Calculated properties

* monoclinic C14H15N3O [P21, no. 4]: r2SCAN+rVV10 shifted to the HSE06 gap refractive index at long wavelengths 1.74, electronic permittivity 3.01, refractive index at 589 nm 1.77, birefringence at long wavelengths 0.153, birefringence at 589 nm 0.169, Abbe number 30
* monoclinic La4SnBiSe2 [P2/m, no. 10]: r2SCAN+rVV10 colour CIELAB (L*) 65, colour CIELAB (a*) -3, colour CIELAB (b*) 1, colour CIELAB (C*) 3
* orthorhombic Mg2SiO4 [Cmc21, no. 36], Ho dopant on a Mg site (HoMg), crystallographic site 4a located at 0, 0.11, 0: HSE06 (remark: 4f levels left out) transition level above valence band (+1/-1) 5.70 eV, transition level below conduction band (+1/-1) 1.04 eV
* hexagonal CoPt5 [P-62m, no. 189]: PBEsol volume 14.5 Å³/atom
* orthorhombic Ni8ZnSi2 [Immm, no. 71]: r2SCAN bulk modulus 204 GPa
* monoclinic Ac4Bi2N2S [C2/m, no. 12]: r2SCAN+rVV10 states at the Fermi level per eV per atom of its element (Bi 6s) 0.009, states at the Fermi level per eV per atom of its element (Bi 6p) 0.43, states at the Fermi level per eV per atom of its element (Ac 6d) 0.073, states at the Fermi level per eV per atom of its element (Ac 5f) 0.031, states at the Fermi level per eV per atom of its element (N 2p) 0.039, states at the Fermi level per eV per atom of its element (S 3p) 0.006
* YIrAgAl5 [C2/m], -2% uniaxial strain along [010]: SevenNet-0 (machine-learned potential) volume 18.4 Å³/atom
* trigonal Bi2Te [P-3m1, no. 164]: r2SCAN+rVV10 rms displacement at 298 K (Bi, c) 0.134 Å, rms displacement at 298 K (Bi, perpendicular to c) 0.122 Å, rms displacement at 298 K (Te, c) 0.117 Å, rms displacement at 298 K (Te, perpendicular to c) 0.118 Å